Calculated properties

With PET-OMat-S (machine-learned potential), we obtain for Mg3CdS4 (Cmmm) a cell volume V of 298.9 Å³ and a number of atoms in the cell of 16. Calculations on HfNb2P (I-4) with DFT (r2SCAN) yield a volume of the conventional unit cell of 551.7 Å³, a number of formula units Z of 8 and a volume per atom of 17.24 Å³. With PET-MAD-S 1.6 (machine-learned potential), we obtain for NbRu2In (Fm-3m) a unit cell volume (16 atoms) of 256.0 Å³. Calculations on Gd2Ni2In (P4/mbm) with hybrid DFT (HSE06) yield a volume of the conventional unit cell (10 atoms) of 204.2 Å³. With r2SCAN+rVV10, we obtain for Tl3NbO4 (P-3) a unit cell volume (Z = 2) of 347.0 Å³. Calculations on Sr3RuO5 (P4/mbm) with hybrid DFT (HSE06) yield a volume of the unit cell of 261.9 Å³, a number of atoms in the cell of 18 and a volume per atom of 14.55 Å³. With r2SCAN+U, we obtain for Fe5O3F7 (C2) a cell volume (Z = 4) of 688.2 Å³. Calculations on Li4Mn3V(PO4)4 (Pm) with r2SCAN+U yield a unit cell volume (Z = 1) of 299.3 Å³ and a volume per atom of 10.69 Å³. With DFT-PBEsol, we obtain for Rh8CoNi (P2/m) a unit cell volume (Z = 1) of 130.0 Å³. With DFT (r2SCAN), we obtain for MoC (P21/m) a unit cell volume (Z = 2) of 45.00 Å³ and a volume per atom of 11.25 Å³. With DFT-PBEsol, we obtain for lithium hexafluorotantalate (LiTaF6) (P4_2/mcm) a unit cell volume of 196.1 Å³, a number of formula units Z of 2 and a volume per atom of 12.26 Å³. With GAM, we obtain for B6P3AsSb2 (P3m1) a unit-cell volume of 167.3 Å³ and a number of formula units Z of 1.